{"formula": "LiAuIn₂", "sg": "Fm-3m, cubic", "xc": "r²SCAN+rVV10", "magnetic moment per formula unit [μB]": 0.00}
{"formula": "CsV₂O₅", "sg": "P2₁/m, monoclinic", "xc": "DFT (r2SCAN)", "magnetic moment per formula unit [μB]": 1.00}
{"formula": "SrThSbS", "sg": "P4/nmm, tetragonal", "xc": "r²SCAN+rVV10", "magnetic moment per formula unit [μB]": 0.00}
{"formula": "Ba₂Cr₂OSe₂F₂", "sg": "I4/mmm, tetragonal", "xc": "DFT (r2SCAN)", "remark": "not the ground state", "magnetic moment per formula unit [μB]": 8.00}
{"formula": "Nb₄Fe₂N", "sg": "Fd-3m, cubic", "xc": "DFT (r2SCAN)", "magnetic moment per formula unit [μB]": 4.82}
{"formula": "KLiTiCrSe4", "sg": "P2/m", "xc": "DFT (r2SCAN)", "remark": "another spin order may be lower", "magnetic moment per formula unit [μB]": 4.0}
{"formula": "Co3Ru3Ge2Si", "sg": "P-62m", "xc": "optPBE-vdW", "remark": "another spin order may be lower", "magnetic moment per formula unit [μB]": 5.55}
{"formula": "PtNi₅", "sg": "Cmmm, orthorhombic", "xc": "DFT-PBE", "magnetic moment per formula unit [μB]": 3.58}
{"formula": "Au₇Co", "sg": "Fm-3m, cubic", "xc": "HSE03", "remark": "not the ground state", "magnetic moment per formula unit [μB]": 2.12}
{"formula": "Mn₂FeGa", "sg": "Fm-3m, cubic", "xc": "HSE12", "remark": "other calculations of this phase find no net moment", "magnetic moment per formula unit [μB]": 9.44}
{"formula": "Ba3SrPt2", "sg": "P-3m1", "xc": "DFT (r2SCAN)", "magnetic moment per formula unit [μB]": 0.00}
{"formula": "RbNaSn2Sb2", "sg": "P3m1", "xc": "r²SCAN+rVV10", "magnetic moment per formula unit [μB]": 0.00}
{"formula": "LaCoAgSi₂", "sg": "I-4m2, tetragonal", "xc": "DFT-PBE", "remark": "another spin order may be lower", "magnetic moment per formula unit [μB]": 1.12}
{"formula": "KBa₁₁Mn₂₃BP₂₄", "sg": "Cm, monoclinic", "xc": "r²SCANh", "remark": "the magnetic order is undecided", "magnetic moment per formula unit [μB]": 5.00}
{"formula": "CaBe₂N₂", "sg": "I4/mcm, tetragonal", "xc": "DFT (r2SCAN)", "magnetic moment per formula unit [μB]": 0.00}
{"formula": "CuCoAuSe3", "sg": "P21/c", "xc": "r²SCAN+rVV10", "remark": "the magnetic order is undecided", "magnetic moment per formula unit [μB]": 0.86}